Task: estimate the r²SCAN result for tetragonal Bi$_{4}$Pt$_{4}$Hf$_{3}$ (I-42m).
Answer: volume 24 Å^3/atom

Task: estimate the r²SCAN+U result for monoclinic BiMnO$_{5}$P (P2$_{1}$/c).
Answer: dω_max/dP 7.3 cm-1/GPa, −∂ln ν/∂ln V for the topmost phonon mode 0.52, minimum mode Grüneisen parameter for frequencies at or above 50 cm-1 -4.1 and K 78 GPa

Task: estimate the r²SCAN result for orthorhombic Er$_{2}$EuS$_{4}$ (Pnma).
Answer: mean Bader charge on europium atoms 1.53 e, mean Bader charge on erbium atoms 1.97 e and mean Bader charge on sulfur atoms -1.37 e

Q: What does HSE give for tetragonal Ga$_{3}$B$_{2}$Bi$_{5}$ (I-4m2)?
A: The DOS within ~0.2 eV of E$_{F}$ is 0.062 states/eV per atom.